Formula  Space group  Method  Remark  Total spin moment [μB/formula unit]
Ni7Pd5  C2/m  r2SCAN meta-GGA  -  7.4
Co3Cu5  P2/m  r2SCAN meta-GGA  another spin order may be lower  5.27
Fe2Pb  P-3m1  TASK  another spin order may be lower  5.47
HfV2S4  C2/m  r2SCAN meta-GGA  -  0.00
Pd3Co3Pt2Ni2  P4mm  TM  another spin order may be lower  8.93
Ba3EuF10  P-1  r2SCAN meta-GGA  -  5.00
CoGeNS2  P21/c  r2SCAN+rVV10  -  0.00
GaSeCl  Pnnm  rev-vdW-DF2  -  0.00
Rb4MnGe2O7  P-1  r2SCAN meta-GGA  another spin order may be lower  5.00
UB2 (uranium diboride)  P6/mmm  SCAN  -  0.00
LiCaN  Pca21  r2SCAN meta-GGA  -  0.00
Zr2NbC3  C2/m  r2SCAN meta-GGA  -  0.00